orthorhombic Cs2Ni3Se4 (space group Fmmm) | r2SCAN | cell volume V 978.5 Å³ | number of formula units Z 4
triclinic ordered BaSr0.125Ca0.875MoF7 (space group P1) | r²SCAN+U | cell volume (80 atoms) 1216 Å³
SrCu2Sb2 (space group C2/m) | r2SCAN | unit cell volume (10 atoms) 226.7 Å³ | volume per atom 22.67 Å³
BiInTe3 (space group P21/m) | PET-OMAD-S (machine-learned potential) | unit cell volume 333.2 Å³ | number of atoms in the cell 10
Na2O2 (space group P-62m) | AM05 | volume of the conventional unit cell (Z = 3) 151.3 Å³
trigonal RbSc(SeO4)2 (space group P-3) | r2SCAN | unit cell volume (Z = 1) 197.9 Å³
tetragonal Sn2Zn2SeTe3 (space group I4/mmm) | PBEsol | cell volume 413.7 Å³ | number of formula units Z 2
orthorhombic Zr3Mn3Ir3SiGe2 (space group Imm2) | HSE06 | cell volume V 350.6 Å³ | number of atoms in the cell 24
Co4Ni3Cu (space group Pmmm) | PBE | cell volume V (Z = 1) 88.36 Å³
rhombohedral ReSSe (space group R3m) | PBE+D3(BJ) | cell volume (hexagonal axes, Z = 3) 160.2 Å³
MgLaZn2Cd (space group I-4m2) | PET-OMat-S (machine-learned potential) | cell volume 227.6 Å³ | number of formula units Z 2
Ca3Ag2Al (space group P4/mmm) | rMS-RPBEl | conventional cell volume 159.6 Å³ | number of atoms in the cell 6
Ti2WCo (space group Cmmm) | vdW-DF2 | unit cell volume (8 atoms) 123.8 Å³
orthorhombic BaAuScTe2Se (space group Cmcm) | r²SCAN+rVV10 | unit-cell volume 674.4 Å³ | number of formula units Z 4 | volume per atom 28.10 Å³
fluorite-type CoSi2 (space group Fm-3m) | PBE | cell volume V 153.8 Å³ | number of atoms in the cell 12
ScPb (space group Cmcm) | PBEsol | unit cell volume 195.7 Å³ | number of atoms in the cell 8
demicheleite-(I) (BiSI) (space group Pnma) | rev-vdW-DF2 | volume of the unit cell (Z = 4) 369.6 Å³
tetragonal TaVWCrAgAl (space group P4mm) | r2SCAN | unit cell volume (Z = 12) 1131 Å³
AgGa4AlSe8 (space group P-42m) | MS2 | unit-cell volume 349.6 Å³ | number of atoms in the cell 14 | volume per atom 24.97 Å³
PbZn3SeTe3 (space group Pmm2) | PBEsol | unit cell volume 242.3 Å³ | number of atoms in the cell 8 | volume per atom 30.29 Å³
RuPt3 (space group Pm-3m) | PET-OMAD-S (machine-learned potential) | conventional cell volume 58.23 Å³ | number of atoms in the cell 4
GaTeCl (space group Pnnm) | r²SCAN+rVV10 | unit-cell volume 344.0 Å³ | number of atoms in the cell 12
cubic CsRbZrCl6 (space group F-43m) | PBE | unit cell volume (36 atoms) 1192 Å³
rhombohedral ordered In0.25Al0.75P0.5As0.5 (space group R3m) | PBEsol+D3(BJ) | unit-cell volume (hexagonal axes) 534.5 Å³ | number of atoms in the cell 24
epsilon-TaN (space group P-62m) | PET-MAD-S 1.6 (machine-learned potential) | cell volume 68.71 Å³ | number of formula units Z 3 | volume per atom 11.45 Å³
hexagonal Ti2Nb3Ga3 (space group P63/mcm) | r2SCAN | cell volume V 263.8 Å³ | number of atoms in the cell 16 | volume per atom 16.49 Å³
rhombohedral ScAlIn2O6 (space group R3) | PBEsol | unit cell volume (hexagonal axes) 339.1 Å³ | number of atoms in the cell 30
LiNbIrTl (space group F-43m) | PET-OMAD-S (machine-learned potential) | volume of the conventional unit cell (Z = 4) 256.2 Å³
orthorhombic ordered Ga0.5Al0.5As0.25P0.75 (space group Fmm2) | PBE+D4 | unit-cell volume 664.1 Å³ | number of atoms in the cell 32
rhombohedral Na4SnP2 (space group R-3m) | MACE-MPA-0 (machine-learned potential) | unit cell volume (hexagonal axes) 581.3 Å³ | number of atoms in the cell 21
monoclinic K2AgTlI4 (space group P2/m) | PBEsol | unit-cell volume (Z = 1) 306.5 Å³ | volume per atom 38.31 Å³
Ni2GaSi3 (space group P-4m2) | r2SCAN | cell volume V (Z = 1) 79.86 Å³